{"compound": "P6/mmm YB2(10-11) on Fm-3m PbSe(100)", "method": "r2SCAN+rVV10 with HSE06 band edges", "remark": "this method failed a lab check: a barrier's change between two metals on one substrate", "Schottky barrier Φp [eV]": 0.670}